Formula & Space group & Theory & Result \\
\hline
Ti$_{2}$CN & P4/mmm & r²SCAN & heat capacity at constant pressure at 300 K 72.8 J/(mol K); specific heat at 300 K 0.598 J/(g K); electrons part of heat capacity 0.8 J/(mol K) \\
Sr3YIn4 & P4/mmm & r²SCAN & energy above hull 22 meV/atom; cohesive energy 2.94 eV/atom; states at Fermi level 0.55 per eV per atom; unenhanced Sommerfeld coefficient 10.40 mJ/(mol K²); density 5.35 g/cm³ \\
Be$_{2}$GeON$_{2}$ & P$\bar{4}$m2 & PET-MAD, harmonic, at constant volume, on a structure that the potential relaxed and DFT didn't & harmonic heat capacity at 298 K by a learned potential 84.0 J/(mol K) \\
LaPdAl$_{6}$ intermetallic & P4/mmm & r²SCAN & energy above hull 0.0 meV/atom; cohesive energy 4.24 eV/atom; states at Fermi level 0.24 per eV per atom; unenhanced Sommerfeld coefficient 4.48 mJ/(mol K²); density 4.33 g/cm³ \\